Calculated properties

Compound	Symmetry	expt.	Functional	Result
Hf4In2CN	P-3m1	-	r2SCAN	E_above_hull 3 meV atom⁻¹; E_coh per atom 6.31 eV per atom; electronic density of states at the Fermi level N(EF) 0.39 per eV per atom; unenhanced Sommerfeld coefficient γ 7.36 mJ/(mol K²); mass density 11.73 g cm⁻³; SOC-corrected formation energy -0.977 eV per atom
Zr2Nb3W	R-3m	-	r2SCAN	E_above_hull 54 meV atom⁻¹; E_coh per atom 6.42 eV per atom; electronic density of states at the Fermi level N(EF) 1.53 per eV per atom; unenhanced Sommerfeld coefficient γ 21.72 mJ/(mol K²); mass density 9.06 g cm⁻³; SOC-corrected formation energy 0.024 eV per atom
Sr5Cd3	I4/mcm	-	r2SCAN	E_above_hull 3 meV atom⁻¹; E_coh per atom 1.79 eV per atom; electronic density of states at the Fermi level N(EF) 0.80 per eV per atom; unenhanced Sommerfeld coefficient γ 15.04 mJ/(mol K²); mass density 4.08 g cm⁻³
Cu2Au3Al	Cmmm	-	r2SCAN	E_above_hull 6 meV atom⁻¹; E_coh per atom 3.80 eV per atom; electronic density of states at the Fermi level N(EF) 0.27 per eV per atom; unenhanced Sommerfeld coefficient γ 3.78 mJ/(mol K²); mass density 13.82 g cm⁻³; SOC-corrected formation energy -0.200 eV per atom
Sr3Au2In	P4/mmm	-	r2SCAN	E_above_hull 54 meV atom⁻¹; E_coh per atom 3.12 eV per atom; electronic density of states at the Fermi level N(EF) 0.57 per eV per atom; unenhanced Sommerfeld coefficient γ 8.10 mJ/(mol K²); mass density 7.25 g cm⁻³; SOC-corrected formation energy -0.676 eV per atom
PbSe	Pm-3m	PbSe (Fm-3m): cohesive energy = 523 kJ/mol, or 2.71 eV per atom (heats of formation), density = 8.1 g/cm³ (300 K); PbSe (clausthalite, Fm-3m): formation enthalpy = -103.2 kJ/mol (298 K)	r2SCAN+rVV10	E_above_hull 238 meV atom⁻¹; E_coh per atom 3.33 eV per atom; electronic density of states at the Fermi level N(EF) 0.31 per eV per atom; unenhanced Sommerfeld coefficient γ 1.46 mJ/(mol K²); mass density 9.09 g cm⁻³; SOC-corrected formation energy -0.338 eV per atom
Sc2MnCo2	Immm	-	r2SCAN	E_above_hull 87 meV atom⁻¹; E_coh per atom 4.32 eV per atom; electronic density of states at the Fermi level N(EF) 0.71 per eV per atom; unenhanced Sommerfeld coefficient γ 8.35 mJ/(mol K²); mass density 5.49 g cm⁻³
La2TiPt3Ge4	P-4m2	-	r2SCAN	E_above_hull 46 meV atom⁻¹; E_coh per atom 5.52 eV per atom; electronic density of states at the Fermi level N(EF) 0.43 per eV per atom; unenhanced Sommerfeld coefficient γ 10.2 mJ/(mol K²); mass density 10.12 g cm⁻³; SOC-corrected formation energy -1.004 eV per atom